Sr3Lu2O2F8 [I4/mmm] by r²SCAN -> cell volume V (30 atoms) 435.6 Å³
Ti2B2N [P63/mmc] by r²SCAN -> cell volume V 89.40 Å³, number of atoms in the cell 10
TiGeO4 [Cmmm] by rigid-ion Morse (force field) -> cell volume V 119.1 Å³, number of atoms in the cell 12
Tb6Co2Ga [Immm] by PBE -> cell volume V (Z = 4) 880.9 Å³, volume per atom 24.47 Å³
InGa5N6 [R3] by PBEsol -> cell volume V (hexagonal axes, Z = 3) 431.4 Å³
Rb2MnZrS4 [Fddd] by r²SCAN+rVV10 -> cell volume V 1939 Å³, number of formula units Z 8, volume per atom 30.30 Å³
SnMoTe4 [P2/m] by rev-vdW-DF2 -> cell volume V 172.4 Å³, number of formula units Z 1, volume per atom 28.73 Å³
Pb2TiO4 [P42/mbc] by r²SCAN -> cell volume V 455.6 Å³, number of atoms in the cell 28
Zr2TiS4Se2 [Cm] by HSE06+D3 -> cell volume V 412.3 Å³, number of atoms in the cell 18
Cs2CaCd2S4 [C2/m] by PET-MAD-S 1.6 (machine-learned potential) -> cell volume V (Z = 2) 525.9 Å³, volume per atom 29.21 Å³
InGa4AlP6 [Pmm2] by PBEsol -> cell volume V (12 atoms) 251.7 Å³
GeC3O8 [C2] by SevenNet-l3i5+D3(BJ) (machine-learned potential) -> cell volume V (Z = 2) 219.7 Å³
HfTi2Nb2N5 [R3m] by PET-MAD-S 1.6 (machine-learned potential) -> cell volume V (hexagonal axes) 314.5 Å³, number of formula units Z 3, volume per atom 10.48 Å³
Cs2AgCu2Br6 [C2/m] by r²SCAN+U+rVV10 -> cell volume V 678.3 Å³, number of formula units Z 2
InAs [P63/mmc] by PBEsol -> cell volume V (Z = 2) 91.57 Å³
Sr2TiSnO6 [Fm-3m] by SevenNet-0 (machine-learned potential) -> cell volume V 523.2 Å³, number of formula units Z 4